Simulation summary

Compound  Symmetry  Case  Method  Remark  Result
Pb₂Ti₃O₈  No. 12  under biaxial strain of +1.5% in the (010) plane, other dimensions fixed  DFT (r2SCAN)  -  lowest optical phonon at the zone centre (negative if imaginary) 61.98 cm⁻¹; mean electronic relative permittivity 5.442; long-wavelength refractive index (mean over directions) 2.333
H₄GeNCl₃  No. 146  at 1 GPa  DFT-LDA  -  lowest optical phonon at the zone centre (negative if imaginary) 62.56 cm⁻¹
GePTe₃  No. 148  under biaxial strain of +3% in the (0001) plane, other dimensions fixed  PET-OMAD-S+D3(BJ) (machine-learned potential)  -  lowest optical phonon at the zone centre (negative if imaginary) 58.97 cm⁻¹
Sr₂SnO₄ (strontium orthostannate)  No. 55  -  DFT (PBEsol)  -  lowest optical phonon at the zone centre (negative if imaginary) 89.59 cm⁻¹; mean lattice thermal conductivity at 300 K 8.039 W/(m K); mean lattice thermal conductivity at 300 K with a single isotope of each element 8.090 W/(m K)
SrAu3Sn  P4/nmm  -  SevenNet-0 (machine-learned potential)  -  lowest optical phonon at the zone centre (negative if imaginary) -33.24 cm⁻¹
TaVS₅  No. 2  -  PET-MAD-S 1.6 (machine-learned potential)  -  lowest optical phonon at the zone centre (negative if imaginary) 70.29 cm⁻¹
ordered Cs₀.₅Rb₀.₅O  No. 44  -  MACE-MPA-0 (machine-learned potential)  -  lowest optical phonon at the zone centre (negative if imaginary) 75.75 cm⁻¹
GaB₄N₄P  No. 160  -  DFT (PBEsol)  -  lowest optical phonon at the zone centre (negative if imaginary) 132.4 cm⁻¹
HgO  P3221  +3% biaxial strain in the (11-20) plane  HSE06+D3(BJ)  -  lowest optical phonon at the zone centre (negative if imaginary) 34.24 cm⁻¹
Ga3Al2N4P  R3m  -1% biaxial strain in the (10-10) plane  PET-OMAD-S (machine-learned potential)  -  lowest optical phonon at the zone centre (negative if imaginary) 69.22 cm⁻¹
CaAu2In  P4/mmm  -  DFT (r2SCAN)  -  lowest optical phonon at the zone centre (negative if imaginary) 30.38 cm⁻¹
Mg₂Sc  No. 227  -  DFT (PBEsol)  -  lowest optical phonon at the zone centre (negative if imaginary) 101.4 cm⁻¹
Ca₃Cu₂Zn₂P₄  No. 164  uniaxial strain ε = -3% along [0001]  PET-MAD-S 1.6 (machine-learned potential)  -  lowest optical phonon at the zone centre (negative if imaginary) 61.30 cm⁻¹
Hf2ZrRuN4  P-6m2  -  DFT (PBEsol)  -  lowest optical phonon at the zone centre (negative if imaginary) -320.3 cm⁻¹
γ′-trinickel aluminide  No. 221  under biaxial strain of +1.6% in the (001) plane, other dimensions fixed  EAM (force field)  -  lowest optical phonon at the zone centre (negative if imaginary) 204.8 cm⁻¹
Mg₃SnS₄  No. 123  -  CHGNet 0.3.0 (machine-learned potential)  -  lowest optical phonon at the zone centre (negative if imaginary) -110.0 cm⁻¹
RbScTe₂  No. 194  under biaxial strain of +0.8% in the (0001) plane  DFT (PBEsol)  -  lowest optical phonon at the zone centre (negative if imaginary) 31.96 cm⁻¹; mean electronic relative permittivity 8.282; long-wavelength refractive index (mean over directions) 2.878
TaRh₂Ni  No. 123  -  PET-OMat-S (machine-learned potential)  -  lowest optical phonon at the zone centre (negative if imaginary) 122.3 cm⁻¹
Pt₂CuB  No. 164  -  SevenNet-0 (machine-learned potential)  doubtful: it relaxed to a cell whose proportions differ from the given one's by over 8%  lowest optical phonon at the zone centre (negative if imaginary) 110.6 cm⁻¹
Cd₂CoPtN  No. 123  -  HSEsol  -  lowest optical phonon at the zone centre (negative if imaginary) -45.76 cm⁻¹
YAgCuZn  No. 216  -  PET-OMat-S (machine-learned potential)  -  lowest optical phonon at the zone centre (negative if imaginary) 69.44 cm⁻¹
ordered La₃N₂Se₀.₅S₀.₅  No. 12  -  DFT (PBEsol)  -  lowest optical phonon at the zone centre (negative if imaginary) 78.33 cm⁻¹
Y₂BiO₂  No. 139  under biaxial strain of -2.4% in the (100) plane  DFT (r2SCAN)  -  lowest optical phonon at the zone centre (negative if imaginary) 65.44 cm⁻¹
ZnGeO₃ (zinc metagermanate)  No. 38  +2.4% axial strain along [010] at fixed cross-section  DFT (PBEsol)  -  lowest optical phonon at the zone centre (negative if imaginary) 86.01 cm⁻¹; mean electronic relative permittivity 3.458; long-wavelength refractive index (mean over directions) 1.859
WRu₅Al₄  No. 123  -  SevenNet-l3i5 (machine-learned potential)  -  lowest optical phonon at the zone centre (negative if imaginary) 38.13 cm⁻¹
BaYPt₄  No. 216  -  MACE-MPA-0 (machine-learned potential)  -  lowest optical phonon at the zone centre (negative if imaginary) 72.11 cm⁻¹
WMo₂Ni  No. 139  -  DFT (PBEsol)  -  lowest optical phonon at the zone centre (negative if imaginary) 133.1 cm⁻¹
Zr₄GaO₂S  No. 187  -  DFT (PBEsol)  -  lowest optical phonon at the zone centre (negative if imaginary) 82.86 cm⁻¹
TlSe-type In₀.₅Ga₀.₅Te  -  under biaxial strain of +2% in the (110) plane, other dimensions fixed  DFT (PBEsol)  doubtful  lowest optical phonon at the zone centre (negative if imaginary) -37.79 cm⁻¹
CoNi₂Cu  No. 123  -  SevenNet-0 (machine-learned potential)  -  lowest optical phonon at the zone centre (negative if imaginary) 108.6 cm⁻¹
Ba₄Hf₃O₁₀  No. 139  shear strain of +1.5% between the [100] and [001] directions  PET-OMat-S (machine-learned potential)  -  lowest optical phonon at the zone centre (negative if imaginary) 52.08 cm⁻¹
Hf2ZrVN4  Pmmm  -  DFT (PBEsol)  -  lowest optical phonon at the zone centre (negative if imaginary) 119.6 cm⁻¹